DFT results

At the r2SCAN+rVV10 level, La₆Pt₂AsSe₃ (space group C2/m) shows a CIELAB lightness L* of 55, a color coordinate a* of -5, a b* (CIELAB color) of -7 and a C* (CIELAB color) of 8.

At the DFT-r2SCAN level, ringwoodite (Mg₂SiO₄) (600 K) shows a cubic force at classical thermal amplitudes (% of harmonic) of 19, a % of heat-carrying phonon scattering from 4ph processes of 8 and an off-diagonal contribution to lattice thermal conductivity in percent of 7.